DFT-r2SCAN run on ScAlN2 (R-3m, no. 166), +2% biaxial strain in the (0001) plane finished: strain energy = 13.45 meV per atom, average in-plane normal stress (+ tensile, − compressive) = 10.87 GPa
TM run on RbNaMgO2 (C2/c), +3% biaxial strain in the (001) plane finished: strain energy = 8.472 meV per atom, average in-plane normal stress (+ tensile, − compressive) = 2.802 GPa